{"formula": "Pb2YSbO6", "sg": "R3, rhombohedral", "xc": "HSEsol", "total moment μ_tot [μB per formula unit]": 0.00}
{"formula": "MoTe2", "sg": "P21/m, monoclinic", "xc": "r2SCAN+D4", "total moment μ_tot [μB per formula unit]": 0.00}
{"formula": "ZrTiV2O8", "sg": "P1", "xc": "MVS", "remark": "another spin order may be lower", "total moment μ_tot [μB per formula unit]": 1.99}
{"formula": "ZrCuSn", "sg": "P63/mmc", "xc": "DFT (r2SCAN)", "total moment μ_tot [μB per formula unit]": 0.00}
{"formula": "Sn2OF5", "sg": "C2/m, monoclinic", "xc": "r2SCAN+rVV10", "total moment μ_tot [μB per formula unit]": 0.00}
{"formula": "V3Ru2Pt3", "sg": "Immm, orthorhombic", "xc": "DFT (r2SCAN)", "total moment μ_tot [μB per formula unit]": 0.00}
{"formula": "Fe3Co2As4", "sg": "Cm, monoclinic", "xc": "DFT (r2SCAN)", "total moment μ_tot [μB per formula unit]": 9.86}
{"formula": "ThNp3O4Se4", "sg": "I4mm, tetragonal", "xc": "DFT (r2SCAN)", "remark": "another spin order may be lower", "total moment μ_tot [μB per formula unit]": 9.01}
{"formula": "L10 CoPd", "xc": "DFT-PBEsol", "total moment μ_tot [μB per formula unit]": 2.20}
{"formula": "Co2AlGe", "sg": "P4/mmm, tetragonal", "xc": "DFT-PBEsol", "total moment μ_tot [μB per formula unit]": 1.17}
{"formula": "Tb2HfN2S2", "sg": "Cmce, orthorhombic", "xc": "DFT (r2SCAN)", "remark": "4f moments left out", "total moment μ_tot [μB per formula unit]": 0.00}
{"formula": "Co2ZnSi", "sg": "P4/mmm", "xc": "DFT (r2SCAN)", "total moment μ_tot [μB per formula unit]": 0.00}
{"formula": "YFeIn4", "sg": "Cmcm, orthorhombic", "xc": "DFT (r2SCAN)", "total moment μ_tot [μB per formula unit]": 0.00}
{"formula": "HgIrCl6", "sg": "C2, monoclinic", "xc": "rev-vdW-DF2", "total moment μ_tot [μB per formula unit]": 0.39}
{"formula": "UPSe", "sg": "P4/nmm, tetragonal", "xc": "hybrid DFT (HSE06)", "total moment μ_tot [μB per formula unit]": 2.61}
{"formula": "BaCl2F8", "sg": "I422", "xc": "DFT (r2SCAN)", "total moment μ_tot [μB per formula unit]": 0.00}